{"compound": "NaLi2Ca3Mg3SbAs2Te3", "space_group": "#157", "method": "DFT-r2SCAN", "volume of the conventional unit cell (15 atoms) [Å³]": 396.4}
{"compound": "Fe5Be2P", "space_group": "#46", "method": "DFT-r2SCAN", "conventional cell volume (Z = 4) [Å³]": 331.2, "volume per atom [Å³]": 10.35}